Calculations on Al2CNZr4 [P-31m] with DFT (PBEsol) yield a volume of the conventional unit cell of 396.7 Å³ and a number of atoms in the cell of 24.